Calculated properties

Calculations on hexagonal Ba2SrCl6 [P-62m] with SevenNet-l3i5 (machine-learned potential) yield a volume of the unit cell (Z = 1) of 259.1 Å³.